DFT results

compound; space group; method; remark; result; measured
Al2Si2O7; C2/m; r2SCAN; -; "energy above hull (E_hull) 81 meV atom⁻¹; cohesive energy Ec 6.38 eV per atom; ρ 3.43 g/cm3"; Al2Si2O7 (metakaolinite): density = 2.6 g/cm³ (298 K)
Li₂AcPO; Cmcm, orthorhombic; r2SCAN; -; "energy above hull (E_hull) 22 meV atom⁻¹; cohesive energy Ec 4.45 eV per atom; ρ 5.96 g/cm3; formation energy per atom including spin-orbit coupling -1.865 eV per atom"; -
Cs₂Mn₃Br₈; C2/m, monoclinic; r2SCAN+U+rVV10; -; "energy above hull (E_hull) 72 meV atom⁻¹; ρ 3.91 g/cm3"; -
hexagonal CrSi₂; -; r2SCAN; -; "energy above hull (E_hull) 21 meV atom⁻¹; cohesive energy Ec 4.52 eV per atom; ρ 5.17 g/cm3"; density = 5 g/cm³ (C40, pycnometry)
Cs₃Ho₃NpS₈; R3̄m, rhombohedral; r2SCAN+rVV10; 4f levels left out; "energy above hull (E_hull) 0.0 meV atom⁻¹; ρ 5.11 g/cm3; net magnetisation without the 4f contribution 3 μB per formula unit"; -
BaPtCm₂O₅; P4/mbm, tetragonal; r2SCAN; -; "energy above hull (E_hull) 0.0 meV atom⁻¹; cohesive energy Ec 6.06 eV per atom; ρ 11.23 g/cm3; total moment μ_tot 0.00 μB per formula unit; formation energy per atom including spin-orbit coupling -2.769 eV per atom"; -
YInSnBr₆; P312, trigonal; r2SCAN+rVV10; -; "energy above hull (E_hull) 37 meV atom⁻¹; cohesive energy Ec 3.51 eV per atom; ρ 4.10 g/cm3; formation energy per atom including spin-orbit coupling -1.351 eV per atom"; -
21H-SiC; P3m1, trigonal; r2SCAN; -; "energy above hull (E_hull) 0.0 meV atom⁻¹; cohesive energy Ec 6.44 eV per atom; ρ 3.22 g/cm3"; "SiC (zincblende, F-43m): cohesive energy = 6.15 eV per atom; SiC (α, P63mc): density = 3220 kg/m³ (298 K)"